DFT results

- Ir3Mn (Pm-3m, No. 221): r²SCAN constant-pressure heat capacity at 300 K 99.6 J/(mol K), specific heat capacity at 300 K 0.158 kJ/(kg K), molar electronic heat capacity Ce 2.8 J/(mol K)
- As6Ir7Mg4 (Im-3m, No. 229): r²SCAN constant-pressure heat capacity at 300 K 411 J/(mol K), specific heat capacity at 300 K 0.217 kJ/(kg K), molar electronic heat capacity Ce 3 J/(mol K)
- Ru3W (P-6m2, No. 187): r²SCAN constant-pressure heat capacity at 300 K 98.4 J/(mol K), specific heat capacity at 300 K 0.202 kJ/(kg K), molar electronic heat capacity Ce 2.4 J/(mol K)
- B20 manganese monosilicide (MnSi): r²SCAN constant-pressure heat capacity at 300 K 44.2 J/(mol K), specific heat capacity at 300 K 0.531 kJ/(kg K), molar electronic heat capacity Ce 0.4 J/(mol K); vs experiment: heat capacity = 10.99 cal/(mol K) (293 K)
- Hf3NZn3 (Fd-3m, No. 227): r²SCAN constant-pressure heat capacity at 300 K 165.2 J/(mol K), specific heat capacity at 300 K 0.221 kJ/(kg K), molar electronic heat capacity Ce 2.8 J/(mol K)
- Ni3Pt (I4/mmm, No. 139): r²SCAN constant-pressure heat capacity at 300 K 98.8 J/(mol K), specific heat capacity at 300 K 0.266 kJ/(kg K), molar electronic heat capacity Ce 3.2 J/(mol K)
- AsCu3Se4 (I-42m, No. 121): r²SCAN constant-pressure heat capacity at 300 K 195.2 J/(mol K), specific heat capacity at 300 K 0.336 kJ/(kg K), molar electronic heat capacity Ce 1.6 J/(mol K)
- Co2GeMn (Fm-3m, No. 225): r²SCAN constant-pressure heat capacity at 300 K 93.2 J/(mol K), specific heat capacity at 300 K 0.380 kJ/(kg K), molar electronic heat capacity Ce 0.8 J/(mol K)
- B2 NiAl (Pm-3m): r²SCAN constant-pressure heat capacity at 300 K 45.8 J/(mol K), specific heat capacity at 300 K 0.534 kJ/(kg K), molar electronic heat capacity Ce 0.6 J/(mol K); vs experiment: heat capacity = 10.984 cal/(mol K) (298 K)
- CoFeMnSi (F-43m, No. 216): r²SCAN constant-pressure heat capacity at 300 K 90.0 J/(mol K), specific heat capacity at 300 K 0.455 kJ/(kg K), molar electronic heat capacity Ce 1.2 J/(mol K)